[r2SCAN meta-GGA] L21 MnPd2In, (001)-plane biaxial strain: +0.75%: min. optical phonon freq. at Γ (imag. as negative) = 109.8 1/cm
[DFT (PBEsol)] rhombohedral HgZnSSe in R3m: min. optical phonon freq. at Γ (imag. as negative) = 35.73 1/cm, directionally averaged lattice thermal conductivity κL at room temperature = 2.983 W m⁻¹ K⁻¹, lattice thermal conductivity perpendicular to the c axis at room temperature = 3.405 W m⁻¹ K⁻¹, phonon thermal conductivity along the c-axis at room temperature = 2.138 W m⁻¹ K⁻¹, average lattice thermal conductivity of the isotopically pure crystal at room temperature = 3.019 W m⁻¹ K⁻¹
[HSE06 hybrid DFT] Lu4SnC2Sb in P-6m2: min. optical phonon freq. at Γ (imag. as negative) = 41.88 1/cm
[rev-vdW-DF2] tetragonal KH4WNS4 in I-4: min. optical phonon freq. at Γ (imag. as negative) = 51.26 1/cm
[SG4] Mg3Cu2In in P4/mmm: min. optical phonon freq. at Γ (imag. as negative) = 65.54 1/cm
[PET-OMat-S (machine-learned potential)] monoclinic Zr2Ta2NbCo in C2/m: min. optical phonon freq. at Γ (imag. as negative) = 55.73 1/cm
[EAM (force field)] Fe7Al2 in P-3m1, +3.6% biaxial strain in the (0001) plane, other dimensions held: min. optical phonon freq. at Γ (imag. as negative) = 105.5 1/cm
[SOGGA11] tetragonal Cs2HgPbSe4 in I-4: min. optical phonon freq. at Γ (imag. as negative) = 25.87 1/cm
[rev-vdW-DF2] CsKPdGe2 in P-6m2: min. optical phonon freq. at Γ (imag. as negative) = 19.23 1/cm
[PET-OMat-S (machine-learned potential)] monoclinic GaSn2 in C2/m: min. optical phonon freq. at Γ (imag. as negative) = 17.93 1/cm
[SevenNet-0 (machine-learned potential)] monoclinic VNiSi in C2/m (remark: doubtful: it relaxed to a cell whose proportions differ from the given one's by over 8%): min. optical phonon freq. at Γ (imag. as negative) = 97.19 1/cm
[GFN1-xTB (tight binding)] rhombohedral Ga3AlBP5 in R3m: min. optical phonon freq. at Γ (imag. as negative) = 55.68 1/cm
[r2SCAN meta-GGA] hexagonal LaNi3Cu2 in P6/mmm: min. optical phonon freq. at Γ (imag. as negative) = 51.39 1/cm
[HSE06 hybrid DFT] rhombohedral HgPbF6 in R-3 (remark: doubtful: it relaxed to a cell whose proportions differ from the given one's by over 8%): min. optical phonon freq. at Γ (imag. as negative) = 65.67 1/cm
[PET-OMat-S (machine-learned potential)] trigonal RbGaAsH in P3m1: min. optical phonon freq. at Γ (imag. as negative) = 69.85 1/cm
[HISS] Li3NbSe2Te2 in Cmm2: min. optical phonon freq. at Γ (imag. as negative) = 40.98 1/cm
[r2SCAN meta-GGA] tetragonal ZrTaSi in I4/mmm, [001], [100] shear strain component = +1.5%: min. optical phonon freq. at Γ (imag. as negative) = 135.5 1/cm
[DFT (PBEsol)] rock-salt PbSe in Fm-3m, (110)-plane biaxial strain: -2.4%: min. optical phonon freq. at Γ (imag. as negative) = 48.40 1/cm
[DFT (PBEsol)] orthorhombic InAl2P3 in Imm2, at 3 GPa: min. optical phonon freq. at Γ (imag. as negative) = 82.88 1/cm, directionally averaged lattice thermal conductivity κL at room temperature = 28.30 W m⁻¹ K⁻¹, average lattice thermal conductivity of the isotopically pure crystal at room temperature = 28.35 W m⁻¹ K⁻¹
[HSE06 hybrid DFT] BaIrRhP2 in I-4m2: min. optical phonon freq. at Γ (imag. as negative) = 77.55 1/cm
[EAM (force field)] cubic PtCu2Al in F-43m: min. optical phonon freq. at Γ (imag. as negative) = 140.4 1/cm
[MACE-MPA-0 (machine-learned potential)] tetragonal CdZn3O4 in P-4m2, under uniaxial strain of -0.5% in the [001] direction: min. optical phonon freq. at Γ (imag. as negative) = 66.39 1/cm
[r2SCAN meta-GGA] hexagonal ScIn3C3 in P6_3/mmc: min. optical phonon freq. at Γ (imag. as negative) = 51.91 1/cm
[PET-MAD-S 1.6 (machine-learned potential)] trigonal In3Ga3As4P2 in P3m1: min. optical phonon freq. at Γ (imag. as negative) = 33.11 1/cm, directionally averaged lattice thermal conductivity κL at room temperature = 15.83 W m⁻¹ K⁻¹, lattice thermal conductivity perpendicular to the c axis at room temperature = 17.78 W m⁻¹ K⁻¹, phonon thermal conductivity along the c-axis at room temperature = 11.94 W m⁻¹ K⁻¹, average lattice thermal conductivity of the isotopically pure crystal at room temperature = 15.96 W m⁻¹ K⁻¹